Formula & Symmetry & Theory & Result \\
\hline
AlO(OH) & Pmn21 & GGA-PBEsol & unit cell volume 56.00 Å³; number of formula units Z 2; volume per atom 7.000 Å³ \\
VNbO$_5$ & Pnma & r2SCAN+U & volume of the conventional unit cell 413.8 Å³; number of formula units Z 4 \\